Calculated properties

| Crystal | Symmetry | Case | Functional | Remark | Result |
|---|---|---|---|---|---|
| GdMgAg | P-62m | - | r2SCAN meta-GGA | - | zz component of the Gd electric-field-gradient tensor in its principal axis system 4.95 ×10²¹ V/m²; asymmetry parameter of the electric field gradient at Gd 0.19; magnitude of e²qQ/h at the Gd site 152 MHz; max. NQR freq. (Gd) 76.5 MHz; zz component of the Mg electric-field-gradient tensor in its principal axis system -0.34 ×10²¹ V/m²; asymmetry parameter of the electric field gradient at Mg 0.15 |
| LiBaBiS<sub>3</sub> | Pnma | - | r2SCAN meta-GGA | - | mean Bader atomic volume of lithium 3.5 Å3; mean Bader atomic volume of barium 27.1 Å3; mean Bader atomic volume of bismuth 21.7 Å3; mean Bader atomic volume of sulfur 32.0 Å3 |
| Cd<sub>4</sub>OS<sub>3</sub> | Pmn2<sub>1</sub> | - | r²SCAN+SOC | The undoped crystal's own electrons and holes change the coefficient by 10 μV/K or more up to 10¹⁸ per cm³ at 900 K, and the second set's often at heavier doping and lower temperature too. Those values hang on the gap, and on giving electrons and holes the same relaxation time. r2SCAN usually makes a gap too narrow. HSE06 gives these bands a gap of 1.77 eV | intrinsic S at T = 600 K (DOS scattering model) -934 μV K⁻¹; intrinsic S at T = 900 K (DOS scattering model) -609 μV K⁻¹ |
| orthorhombic LaRh(010) on orthorhombic Sr<sub>2</sub>Ge(001) | - | - | r²SCAN+rVV10 | this method failed a lab check: work of separation | ideal work of separation 0.91 J/m² |
| MgCd<sub>2</sub>RuO<sub>6</sub> | P2<sub>1</sub>/c | - | r2SCAN meta-GGA | - | zz component of the Mg electric-field-gradient tensor in its principal axis system 0.29 ×10²¹ V/m²; asymmetry parameter of the electric field gradient at Mg 0.55; magnitude of e²qQ/h at the Mg site 1.38 MHz; max. NQR freq. (Mg) 0.393 MHz; zz component of the Cd electric-field-gradient tensor in its principal axis system -6.24 ×10²¹ V/m²; asymmetry parameter of the electric field gradient at Cd 0.21 |
| MgAuCd | F-43m | - | GGA-PBEsol | - | average volume per atom 22 Å³/atom |
| CdCN<sub>2</sub> | R-3m | cadmium-on-nitrogen antisite defect, in equilibrium with the phases into which the crystal would decompose | r²SCAN with HSE06 band edges | further charges may be stable | defect formation energy of the +1 charge state for E<sub>F</sub> at the valence band edge 2.57 eV; defect formation energy of the 0 charge state for E<sub>F</sub> at the valence band edge 4.57 eV; defect formation energy of the -1 charge state for E<sub>F</sub> at the valence band edge 6.72 eV; defect formation energy of the -2 charge state for E<sub>F</sub> at the valence band edge 10.38 eV |
| CaPdPb | P-62m | - | r2SCAN meta-GGA | - | mean Bader atomic volume of calcium 13.9 Å3; mean Bader atomic volume of palladium 26.1 Å3; mean Bader atomic volume of lead 29.7 Å3 |
| CaHfNbIr<sub>2</sub> | I-4m2 | - | r2SCAN meta-GGA | - | zz component of the Nb electric-field-gradient tensor in its principal axis system 7.74 ×10²¹ V/m²; asymmetry parameter of the electric field gradient at Nb 0.00; magnitude of e²qQ/h at the Nb site 59.9 MHz; max. NQR freq. (Nb) 9.99 MHz |
| AsS<sub>2</sub> | P2<sub>1</sub> | - | r²SCAN+rVV10 and r²SCAN | signs depend on the cell's orientation | piezoelectric strain tensor component d<sub>34</sub> 2.4 pC/N; piezoelectric strain tensor component d<sub>36</sub> -0.2 pC/N |
| In8P7Sb | P-4m2 | on the lattice of In8As7Sb | evGW0@r²SCAN | - | theoretical direct band gap 0.400 eV |
| Li2UTi2S6 | C2/m | - | r2SCAN meta-GGA | - | magnetization M 0.4 Bohr magnetons per atom |
| LiGeON | Pca21 | (010) surface | r²SCAN+rVV10 | - | surface χ (semilocal DFT) 2.10 eV; surface semilocal ionization energy 6.18 eV |
| HfPd4Pt3 | Immm | - | r2SCAN meta-GGA | - | ω<sub>p</sub> 4.06 eV; root-mean-square Fermi velocity 3.80 ×10⁵ m/s; ρ·λ 13.4 ×10⁻¹⁶ Ω m²; minimum plasma frequency 3.20 eV; largest principal plasma frequency 4.52 eV; product of resistivity and electron mean free path along the most favourable axis 10.3 ×10⁻¹⁶ Ω m² |
| Fe<sub>5</sub>Co<sub>3</sub> | I4/mmm | - | r2SCAN meta-GGA | - | magnetization M 2.4 Bohr magnetons per atom |
| Sr<sub>6</sub>Te<sub>3</sub>SeS<sub>2</sub> | C2/m | - | r²SCAN+rVV10 | - | average on-site force constant of Sr 72 N/m; average on-site force constant of Te 78 N/m; average on-site force constant of Se 71 N/m; average on-site force constant of S 64 N/m |
| SrPb2O3 | Pnma | - | HSE06+D3 | - | theoretical direct band gap 2.61 eV; theoretical energy gap including spin-orbit interaction 2.51 eV; ρ 7.79 g/cm^3; energy above the lowest-energy combination of other phases 19 meV/atom |
| ZnBeSnSiN<sub>4</sub> | Pc | gallium at the tin position | the study of a defect in HSE06 (with r²SCAN's lattice and size correction) | - | HSE06 acceptor ionisation energy of the defect, measured from the top of the valence band 0.51 eV; depth of the deepest CTL from the closest band edge (HSE06 hybrid functional) 0.51 eV |
| Sr<sub>2</sub>FeScO<sub>5</sub> | Cmc2<sub>1</sub> | - | r²SCAN+U | - | P<sub>sp</sub> 43.4 μC/cm²; switching energy barrier ΔE (upper limit) 91.9 meV/atom; upper bound on the polar well depth 91.9 meV/atom; upper bound on the theoretical polarization switching field 42.3 MV/cm; total-energy difference E(nonpolar reference) − E(polar) 91.9 meV/atom |
| Ta(110) bonded to HfO<sub>2</sub>(−111) (baddeleyite structure) | - | - | r²SCAN+rVV10 | this method failed a lab check: a work of adhesion's change between two substrates | ideal work of separation 2.06 J/m²; W<sub>ad</sub> (capped at 2γ_metal) 2.06 J/m²; wetting angle 106 deg |
| Na<sub>2</sub>Lu<sub>2</sub>B<sub>2</sub>TeO<sub>10</sub> | P2<sub>1</sub>/c | - | r²SCAN shifted to the HSE06 gap | - | refractive index at 589 nm for light polarized nearly perpendicular to the ab plane 1.79; refractive index along the b axis at 589 nm 1.79; 589 nm refractive index along an indicatrix axis inclined at 5° to a 1.80 |
| (10-10) Fe<sub>3</sub>Al<sub>2</sub>Si surface | P6<sub>3</sub>/mmc | 4.1 Å film | HSE06 hybrid DFT | - | density of electronic states g(E) within roughly 0.2 eV on either side of the Fermi level 0.156 states/eV per atom; spin polarisation of the electronic states near the Fermi level 21.34 %; largest single-site spin moment (m<sub>max</sub>) 2.871 μ_B |
| Ni2SiO4 | Pnma | Ni migration by the vacancy mechanism, charge: 2, path: the easiest that leads in all three directions | r²SCAN+U on a learned potential's paths | - | activation energy for migration in all three dimensions 1.84 eV |
| Ag2CdSiSe2S2 | C2 | holes | HSE06+SOC | - | thermopower S with 1e+18 carriers/cm³ at 600 K 663 μV K⁻¹; thermopower S with 1e+19 carriers/cm³ at 600 K 465 μV K⁻¹; thermopower S with 1e+20 carriers/cm³ at 600 K 272 μV K⁻¹; thermopower S with 1e+21 carriers/cm³ at 600 K 114 μV K⁻¹ |
| HfAu | P4/nmm | on the lattice of TaAu | HSE06 hybrid DFT | - | theoretical VBM–CBM gap 0.0 eV |
| Sm<sub>3</sub>Au<sub>3</sub>Bi<sub>4</sub> | I-43d | samarium-on-gold antisite defect, in the growth that favours it most | r²SCAN+rVV10 with HSE06 band edges | - | defect formation energy E^f for a mid-gap Fermi level 4.41 eV |
| BiIn<sub>2</sub>WO<sub>8</sub> | Cmmm | - | r2SCAN meta-GGA | - | imaginary part of the interband dielectric function at 0.5 eV 0.00; imaginary part of the interband dielectric function at 0.75 eV 0.00; imaginary part of the interband dielectric function at 1 eV 0.00; imaginary part of the interband dielectric function at 1.25 eV 0.01; imaginary part of the interband dielectric function at 1.5 eV 0.23; imaginary part of the interband dielectric function at 2 eV 1.4 |
| Bi<sub>2</sub>AsS<sub>2</sub> | C2/m | chlorine at the sulfur position, site 4i at 0.47 0 0.76 | r²SCAN+rVV10 with HSE06 band edges | - | (+/0) donor level above the valence band 0.67 eV; (+/0) donor level below the conduction band 0.00 eV |
| Cs<sub>2</sub>LiH<sub>3</sub> | Cmcm | - | r2SCAN meta-GGA | - | zz component of the Cs electric-field-gradient tensor in its principal axis system 6.66 ×10²¹ V/m²; asymmetry parameter of the electric field gradient at Cs 0.19; magnitude of e²qQ/h at the Cs site 0.552 MHz; max. NQR freq. (Cs) 0.118 MHz; zz component of the Li electric-field-gradient tensor in its principal axis system -0.116 ×10²¹ V/m²; asymmetry parameter of the electric field gradient at Li 0.64 |
| CoPd5 | Cmmm | - | r2SCAN meta-GGA | - | on-site magnetic moment m_Co 2.36 μ_B |
| In<sub>2</sub>AlN<sub>3</sub> | Cmc2<sub>1</sub> | - | r2SCAN meta-GGA | - | bulk modulus K 162 GPa |
| EuAg<sub>2</sub> | Imma | - | r2SCAN meta-GGA | - | elastic modulus c<sub>11</sub> 89.5 GPa; elastic modulus c<sub>12</sub> 32.0 GPa; elastic modulus c<sub>13</sub> 56.2 GPa; elastic modulus c<sub>22</sub> 67.3 GPa; elastic modulus c<sub>23</sub> 33.2 GPa; elastic modulus c<sub>33</sub> 85.7 GPa |